First-principles data

| compound | symmetry | theory | remark | result |
|---|---|---|---|---|
| CaPu(BO<sub>3</sub>)<sub>2</sub> | R-3 | r2SCAN | - | effective density of valence states at 300 K 1.3e+21 per cm³; distance to the next valence band of its spin 0.27 eV; distance to the valence top of the other spin 1.20 eV |
| TiO<sub>2</sub>-Sc<sub>2</sub>O<sub>3</sub> glass (molar ratio 75.8:24.2) | - | r2SCAN+rVV10 | a learned potential made the glass | density 3.953 g/cm³; Young's modulus 133.064 GPa; mean coordination of the cations 5.921; mean bond length 2.018 Å; formation energy -3.502 eV/atom |